First-principles data

crystal, space group, case, experiment, method, remark, result
Cr₃B₄, No. 71, "chromium 2p core state, reference: chromium, in space group 229", -, r2SCAN meta-GGA, -, core-level binding energy referenced to the Fermi level 573.75 eV; chemical shift of the core level -0.51 eV; initial-state contribution to the core-level shift -0.34 eV; final-state contribution to the CLS -0.18 eV
orthorhombic BaPd(010)/tetragonal CaO₂(001) stack, -, -, -, r²SCAN+rVV10, this method failed a lab check: work of separation, work of separation 2.73 J/m2
SnSi4C3Ge2, P3m1, "As substituting for C (next to 1 Si), 1 in 9", -, r2SCAN meta-GGA, -, substitution energy E_sub 1.31 eV
YFe2, I41/amd, -, -, r2SCAN meta-GGA, -, N_4d(EF) of Y in states/(eV·Y atom) 0.51; N_3d(EF) of Fe in states/(eV·Fe atom) 0.62
NaTlCrO₄, No. 11, -, -, r2SCAN meta-GGA, -, convex hull distance ΔE_hull 28 meV atom⁻¹; atomisation energy per atom 4.35 eV/atom; crystallographic density Dx 4.82 g/cc; E_form (SOC) -1.748 eV/atom
Rh2Si on CdTe(001), -, -, -, r2SCAN meta-GGA, -, interfacial energy γ 1.16 J/m2
ZnIn2Te3Se, P1, -, -, r²SCAN+rVV10, -, convex hull distance ΔE_hull 9 meV atom⁻¹; atomisation energy per atom 2.99 eV/atom; crystallographic density Dx 5.65 g/cc; E_form (SOC) -0.525 eV/atom
Co2O3, R-3, -, Co2O3 (phase not stated): band gap = 1.8 eV (approximate value), r²SCAN with spin–orbit coupling, -, Eg (r2SCAN+SOC) 0.83 eV
Ba₂GeTe₂F₂, No. 115, -, -, BLYP, -, lowest zone-center optical phonon frequency (negative if imaginary) 37.99 cm^-1
CaIr₂In₃, No. 63, -, -, r2SCAN meta-GGA, -, N_3d(EF) of Ca in states/(eV·Ca atom) 0.44; N_5d(EF) of Ir in states/(eV·Ir atom) 0.55; N_5s(EF) of In in states/(eV·In atom) 0.058; N_5p(EF) of In in states/(eV·In atom) 0.40
monoclinic CrCl₃, -, -, "formation enthalpy = -570.3 kJ/mol (monoclinic, 298 K)", optB88-vdW, -, formation energy -1.39 eV/atom
Bi₂Si₂O₇, No. 12, -, -, DFT (PBEsol), -, lowest zone-center optical phonon frequency (negative if imaginary) 58.65 cm^-1; mean high-frequency relative permittivity 4.306; isotropically averaged refractive index n(λ → ∞) 2.075